Simulation summary

crystal & space group & method & result \\
\hline
yttrium tungsten copper oxide YW₄Cu₃O₁₂ & Im3̄ & HSE06 & cell volume 438.4 Å³; number of atoms in the cell 40 \\
BeGeF6 & R-3 & r²SCAN & unit cell volume (hexagonal axes, Z = 3) 235.0 Å³ \\
Zn₂Zr₄ON & Amm2 & MACE-MPA-0 (machine-learned potential) & cell volume V 252.2 Å³; number of atoms in the cell 16 \\
scandium chromium nitride Sc₂Cr₃N₆ & P6₃/mcm & r²SCAN & conventional cell volume (Z = 2) 210.5 Å³; volume per atom 9.570 Å³ \\